DD-r2SCANH with spin-orbit coupling gives CsHICl [Pbcm] an offset of the lowest direct gap above the band gap computed with DD-r²SCANH of 0.00 eV.
DD-r2SCANH with spin-orbit coupling predicts that Li3Cu2In5O10 [R-3m] has an offset of the lowest direct gap above the band gap computed with DD-r²SCANH of 1.08 eV.
DD-r2SCANH with spin-orbit coupling gives ScAuS2 [R-3m] an offset of the lowest direct gap above the band gap computed with DD-r²SCANH of 0.97 eV.
DD-r2SCANH with spin-orbit coupling gives aluminum tantalate [C2/m] an offset of the lowest direct gap above the band gap computed with DD-r²SCANH of 0.32 eV.
DD-r2SCANH with spin-orbit coupling gives CuNaSe [P6_3/mmc] an offset of the lowest direct gap above the band gap computed with DD-r²SCANH of 0.00 eV.
DD-r2SCANH with spin-orbit coupling gives Al2ScLuO6 [P-3m1] an offset of the lowest direct gap above the band gap computed with DD-r²SCANH of 0.28 eV.
DD-r2SCANH with spin-orbit coupling predicts that ThS3O11 [C2] has an offset of the lowest direct gap above the band gap computed with DD-r²SCANH of 0.06 eV.
DD-r2SCANH with spin-orbit coupling predicts that KGaSn2Se6 [P1] has an offset of the lowest direct gap above the band gap computed with DD-r²SCANH of 0.02 eV.
DD-r2SCANH with spin-orbit coupling gives SnLa2CaO6 [R-3] an offset of the lowest direct gap above the band gap computed with DD-r²SCANH of 0.33 eV.
DD-r2SCANH with spin-orbit coupling gives GaNaBr2Cl2 [Fmm2] an offset of the lowest direct gap above the band gap computed with DD-r²SCANH of 0.20 eV.
DD-r2SCANH with spin-orbit coupling gives Zn2Mg2KP3 [R-3m] an offset of the lowest direct gap above the band gap computed with DD-r²SCANH of 0.00 eV.
DD-r2SCANH with spin-orbit coupling predicts that Cs2Nb2OSe5 [P21] has an offset of the lowest direct gap above the band gap computed with DD-r²SCANH of 0.15 eV.
DD-r2SCANH predicts that KSiB3 [R-3m] has an offset of the lowest direct gap above the band gap computed with DD-r²SCANH of 0.05 eV.